Simulation summary

r²SCAN run on BaHfAl intermetallic [P4/nmm, No. 129] finished: magnetic moment per formula unit = 0.00 μB